MoWS₂Se₂ (No. 156) | GFN1-xTB (tight binding) | unit-cell volume 108.7 Å³ | number of formula units Z 1 | volume per atom 18.12 Å³
D019 SnMn₃ | GGA-PBEsol | unit cell volume (Z = 2) 106.0 Å³
γ-nickel | GGA-PBE | unit cell volume 43.61 Å³ | number of atoms in the cell 4
MgSn2Se2Te (P3m1) | r²SCAN | unit-cell volume 163.3 Å³ | number of atoms in the cell 6
Hf3Co3Ge2Si (P-6) | GGA-PBEsol | unit cell volume 130.8 Å³ | number of formula units Z 1
RbTl2In3F12 (R-3m) | r²SCAN | unit cell volume (hexagonal axes, Z = 3) 1003 Å³
Ge₄SSe₂Te (No. 12) | GGA-PBEsol | conventional cell volume 350.3 Å³ | number of formula units Z 2 | volume per atom 21.90 Å³
TiNb2Si2C5 (P3m1) | GGA-PBEsol | volume of the conventional unit cell (Z = 1) 122.4 Å³ | volume per atom 12.24 Å³
CuBe₃Se₂Te₂ (No. 5) | r²SCAN | unit-cell volume (16 atoms) 328.0 Å³
SnIn₂ZnO₆ (No. 146) | r2SCAN+rVV10 | unit cell volume (hexagonal axes, 30 atoms) 358.2 Å³
Au₂GaScO₆ (No. 10) | SCAN+rVV10 | unit cell volume 120.6 Å³ | number of atoms in the cell 10 | volume per atom 12.06 Å³
Al₃ScLa₂O₉ (No. 164) | MACE-MPA-0 (machine-learned potential) | unit-cell volume (15 atoms) 159.6 Å³
In₂C₃N₆ (No. 12) | r²SCAN | volume of the conventional unit cell 254.9 Å³ | number of atoms in the cell 22 | volume per atom 11.59 Å³
Ag₂LiPSe₄ (No. 121) | GGA-PBEsol | unit cell volume 385.4 Å³ | number of atoms in the cell 16
V6IrPt (Pm-3) | r²SCAN | unit cell volume 108.5 Å³ | number of formula units Z 1
K₂S₃ (potassium trisulfide) (No. 36) | r²SCAN | cell volume V 545.8 Å³ | number of formula units Z 4
PdAl (R-3m) | HSE | unit cell volume (hexagonal axes, Z = 3) 85.32 Å³
Al₃Li₄ (No. 71) | PET-OMat-S (machine-learned potential) | volume of the unit cell (14 atoms) 229.5 Å³
Ba2LiAgP2 (C2/m) | MACE-MPA-0 (machine-learned potential) | unit cell volume (24 atoms) 622.5 Å³ | volume per atom 25.94 Å³
Ta₂LaLiO₆ (No. 123) | GGA-PBEsol | volume of the conventional unit cell (10 atoms) 127.1 Å³ | volume per atom 12.71 Å³
SnPb₃Te₄ (No. 166) | r2SCAN+rVV10 | unit-cell volume (hexagonal axes) 806.2 Å³ | number of formula units Z 3 | volume per atom 33.59 Å³
Co₆MoTi (No. 187) | SevenNet-l3i5 (machine-learned potential) | unit cell volume (8 atoms) 92.15 Å³
cubic potassium bismuthide | PET-MAD-S 1.6+D3(BJ) (machine-learned potential) | volume of the conventional unit cell (Z = 4) 606.8 Å³
Ag₂MgI₄ (No. 121) | HSE | cell volume 549.9 Å³ | number of atoms in the cell 14
ZnNi₂Si₃ (No. 160) | r²SCAN | volume of the conventional unit cell (hexagonal axes) 238.5 Å³ | number of formula units Z 3
Y₆P₂SbAs₃ (No. 8) | HSE | volume of the unit cell (Z = 2) 593.6 Å³
GaCuMn (No. 194) | r²SCAN | unit cell volume (6 atoms) 81.44 Å³
HgSO₄ (mercuric sulfate) (No. 63) | r2SCAN+rVV10 | cell volume 319.7 Å³ | number of formula units Z 4 | volume per atom 13.32 Å³
SrHfTeO6 (P312) | MACE-MPA-0 (machine-learned potential) | cell volume (Z = 1) 137.6 Å³
Sn₂InCdSr₄ (No. 25) | PET-OMAD-S (machine-learned potential) | cell volume V 271.0 Å³ | number of atoms in the cell 8 | volume per atom 33.88 Å³
BaCuTe2 (P21/c) | r²SCAN | conventional cell volume 486.6 Å³ | number of atoms in the cell 16
Na₂O (disodium oxide) (No. 224) | GGA-PBEsol | unit-cell volume 125.8 Å³ | number of atoms in the cell 6 | volume per atom 20.97 Å³